First-principles data

crystal, space group, theory, result
As3Cl7, "P-1, #2", rev-vdW-DF2, volume of the unit cell (Z = 2) 621.4 Å³
Zr3TiV4Ge4, "I4mm, #107", SOGGA, volume of the unit cell 382.3 Å³; number of formula units Z 2
Zn3SSeTe, "P3m1, #156", GGA-PBEsol, unit-cell volume (6 atoms) 113.3 Å³
V2P5, "Pnma, #62", r²SCAN, unit-cell volume 390.6 Å³; number of formula units Z 4
K2AgAuI6, C2/m, r²SCAN+rVV10, conventional cell volume (20 atoms) 766.8 Å³
MgLa2GeO6, "R-3, #148", GGA-PBEsol, cell volume V (hexagonal axes) 348.8 Å³; number of atoms in the cell 30; volume per atom 11.63 Å³
ilmenite-type calcium metaplumbate, -, PBE0, unit-cell volume (hexagonal axes) 430.1 Å³; number of formula units Z 6
Tl2ZrO3, P21/m, r²SCAN, unit-cell volume 238.8 Å³; number of atoms in the cell 12
CrIr5RhPd, P4/mmm, r²SCAN, cell volume 112.6 Å³; number of atoms in the cell 8
Rb2AlCrO4, "C2, #5", GGA-PBE, volume of the unit cell 528.0 Å³; number of atoms in the cell 32
Ti2MoAl5, "P4/mmm, #123", PET-OMAD-S (machine-learned potential), volume of the unit cell (8 atoms) 122.7 Å³
Ta3ZrW2, P4/mmm, PET-OMat-S (machine-learned potential), conventional cell volume (Z = 1) 109.5 Å³
RbO2Cl, "Cmcm, #63", DFT-LDA, unit cell volume 285.8 Å³; number of atoms in the cell 16
Sc2AlInN4, "Imma, #74", GGA-PBE, unit-cell volume 359.7 Å³; number of formula units Z 4
Mg5ZnO6, C2/m, rigid-ion Morse (force field), unit cell volume (Z = 2) 226.7 Å³
ThSi2, P6/mmm, r²SCAN, unit cell volume 61.26 Å³; number of formula units Z 1
BaTh2C6, "C2/m, #12", vdW-DF3-opt2, unit cell volume 305.5 Å³; number of formula units Z 2
CuAl, "Pm-3m, #221", GGA-PBE, volume of the unit cell 26.96 Å³; number of formula units Z 1
KP3, "I4/mcm, #140", r²SCAN, unit cell volume 496.3 Å³; number of atoms in the cell 16; volume per atom 31.02 Å³
CaY2Fe3C6, "Amm2, #38", r²SCAN, cell volume 299.5 Å³; number of formula units Z 2
orthorhombic perovskite sodium tantalate, "Pnma, #62", HSE, conventional cell volume 235.0 Å³; number of atoms in the cell 20
ScGa2BN4, P3m1, GGA-PBEsol, unit cell volume (8 atoms) 85.99 Å³
SrWF6, "P312, #149", SCAN+rVV10, unit cell volume 130.3 Å³; number of atoms in the cell 8
CoNiGe2, "Pmc2_1, #26", PET-OMat-S (machine-learned potential), unit cell volume (Z = 2) 107.5 Å³